HfTaN2 [P-3m1]
functional: MACE-MPA-0 (machine-learned potential)
formation energy: -1.18 eV/atom